Ti6PdSb (space group #200)
functional: LDA
unit cell volume (Z = 1): 126.5 Å³

LiCuInAlS4 (space group #82)
functional: vdW-DF2
unit cell volume (16 atoms): 352.4 Å³
volume per atom: 22.03 Å³